DFT results

AuCu4Sn3 [Pmm2] by HSE -> density of states within about 0.4 eV of the Fermi energy 0.314 states/eV per atom
trigonal CoGeIrO<sub>6</sub> [P-31c] by r2SCAN+U -> average Bader charge of Co 1.53 e, average Bader charge of Ge 2.52 e, average Bader charge of Ir 2.23 e, average Bader charge of O -1.05 e